DFT results

amorphous Zr0.78Ta0.22O2.11; r2SCAN+rVV10 (remark: a learned potential made the glass); harmonic vibrational heat capacity per unit mass at 500 K 0.478 kJ/(kg K); harmonic vibrational heat capacity per unit mass at 600 K 0.495 kJ/(kg K)
amorphous Zr0.67Ti0.33O2; r2SCAN+rVV10 (remark: a learned potential made the glass); harmonic vibrational heat capacity per unit mass at 500 K 0.610 kJ/(kg K); harmonic vibrational heat capacity per unit mass at 600 K 0.631 kJ/(kg K)
amorphous Fe0.68Ni0.12Mo0.02Si0.02B0.16; r²SCAN (remark: a learned potential made the glass); harmonic vibrational heat capacity per unit mass at 500 K 0.480 kJ/(kg K); harmonic vibrational heat capacity per unit mass at 600 K 0.488 kJ/(kg K)
amorphous Al0.44Nb0.29Hf0.27O1.925; r2SCAN+rVV10 (remark: a learned potential made the glass); harmonic vibrational heat capacity per unit mass at 500 K 0.535 kJ/(kg K); harmonic vibrational heat capacity per unit mass at 600 K 0.558 kJ/(kg K)
amorphous Ta35Te65 oxide; r2SCAN+rVV10 (remark: a learned potential made the glass); harmonic vibrational heat capacity per unit mass at 500 K 0.391 kJ/(kg K); harmonic vibrational heat capacity per unit mass at 600 K 0.404 kJ/(kg K)
amorphous Ti0.59Ba0.41O1.59; r2SCAN+rVV10 (remark: a learned potential made the glass); harmonic vibrational heat capacity per unit mass at 100 K 0.212 kJ/(kg K); harmonic vibrational heat capacity per unit mass at 150 K 0.301 kJ/(kg K); harmonic vibrational heat capacity per unit mass at 200 K 0.368 kJ/(kg K); harmonic vibrational heat capacity per unit mass at 250 K 0.417 kJ/(kg K); harmonic vibrational heat capacity per unit mass at room temperature 0.453 kJ/(kg K); harmonic vibrational heat capacity per unit mass at 400 K 0.500 kJ/(kg K)
amorphous Zr0.8Cu0.2; r²SCAN (remark: a learned potential made the glass); harmonic vibrational heat capacity per unit mass at 100 K 0.213 kJ/(kg K); harmonic vibrational heat capacity per unit mass at 150 K 0.251 kJ/(kg K); harmonic vibrational heat capacity per unit mass at 200 K 0.267 kJ/(kg K); harmonic vibrational heat capacity per unit mass at 250 K 0.275 kJ/(kg K); harmonic vibrational heat capacity per unit mass at room temperature 0.280 kJ/(kg K); harmonic vibrational heat capacity per unit mass at 400 K 0.285 kJ/(kg K)
amorphous B0.7Si0.3O1.65; r2SCAN+rVV10 (remark: a learned potential made the glass); harmonic vibrational heat capacity per unit mass at 100 K 0.321 kJ/(kg K); harmonic vibrational heat capacity per unit mass at 150 K 0.468 kJ/(kg K); harmonic vibrational heat capacity per unit mass at 200 K 0.601 kJ/(kg K); harmonic vibrational heat capacity per unit mass at 250 K 0.720 kJ/(kg K); harmonic vibrational heat capacity per unit mass at room temperature 0.826 kJ/(kg K); harmonic vibrational heat capacity per unit mass at 400 K 0.998 kJ/(kg K)
amorphous Ti0.48Lu0.4Zr0.12O1.8; r2SCAN+rVV10 (remark: a learned potential made the glass); harmonic vibrational heat capacity per unit mass at 500 K 0.470 kJ/(kg K); harmonic vibrational heat capacity per unit mass at 600 K 0.486 kJ/(kg K)
amorphous Fe0.74Co0.05Nb0.02Cu0.01B0.18; r²SCAN (remark: a learned potential made the glass; some cells are partly ordered); harmonic vibrational heat capacity per unit mass at 100 K 0.230 kJ/(kg K); harmonic vibrational heat capacity per unit mass at 150 K 0.326 kJ/(kg K); harmonic vibrational heat capacity per unit mass at 200 K 0.384 kJ/(kg K); harmonic vibrational heat capacity per unit mass at 250 K 0.420 kJ/(kg K); harmonic vibrational heat capacity per unit mass at room temperature 0.443 kJ/(kg K); harmonic vibrational heat capacity per unit mass at 400 K 0.470 kJ/(kg K)
amorphous Ge0.23As0.42Te0.35; r2SCAN+rVV10 (remark: a learned potential made the glass); harmonic vibrational heat capacity per unit mass at 500 K 0.264 kJ/(kg K); harmonic vibrational heat capacity per unit mass at 600 K 0.266 kJ/(kg K)
amorphous Ga0.07Sb0.17Se0.76; r2SCAN+rVV10 (remark: a learned potential made the glass); harmonic vibrational heat capacity per unit mass at 100 K 0.215 kJ/(kg K); harmonic vibrational heat capacity per unit mass at 150 K 0.250 kJ/(kg K); harmonic vibrational heat capacity per unit mass at 200 K 0.266 kJ/(kg K); harmonic vibrational heat capacity per unit mass at 250 K 0.275 kJ/(kg K); harmonic vibrational heat capacity per unit mass at room temperature 0.279 kJ/(kg K); harmonic vibrational heat capacity per unit mass at 400 K 0.285 kJ/(kg K)
amorphous In0.59Sn0.31Zn0.1O1.6; r2SCAN+rVV10 (remark: a learned potential made the glass); harmonic vibrational heat capacity per unit mass at 100 K 0.167 kJ/(kg K); harmonic vibrational heat capacity per unit mass at 150 K 0.242 kJ/(kg K); harmonic vibrational heat capacity per unit mass at 200 K 0.300 kJ/(kg K); harmonic vibrational heat capacity per unit mass at 250 K 0.342 kJ/(kg K); harmonic vibrational heat capacity per unit mass at room temperature 0.372 kJ/(kg K); harmonic vibrational heat capacity per unit mass at 400 K 0.410 kJ/(kg K)
amorphous Se0.7Ge0.2P0.1; r2SCAN+rVV10 (remark: a learned potential made the glass); harmonic vibrational heat capacity per unit mass at 500 K 0.333 kJ/(kg K); harmonic vibrational heat capacity per unit mass at 600 K 0.336 kJ/(kg K)
amorphous Sn0.15Sb0.33Se0.52; r2SCAN+rVV10 (remark: a learned potential made the glass); harmonic vibrational heat capacity per unit mass at 100 K 0.199 kJ/(kg K); harmonic vibrational heat capacity per unit mass at 150 K 0.225 kJ/(kg K); harmonic vibrational heat capacity per unit mass at 200 K 0.236 kJ/(kg K); harmonic vibrational heat capacity per unit mass at 250 K 0.241 kJ/(kg K); harmonic vibrational heat capacity per unit mass at room temperature 0.244 kJ/(kg K); harmonic vibrational heat capacity per unit mass at 400 K 0.248 kJ/(kg K)
amorphous Cu63N16Ti14Ni7; r²SCAN (remark: a learned potential made the glass; the alloy has partly unmixed; some cells are partly ordered); harmonic vibrational heat capacity per unit mass at 500 K 0.447 kJ/(kg K); harmonic vibrational heat capacity per unit mass at 600 K 0.454 kJ/(kg K)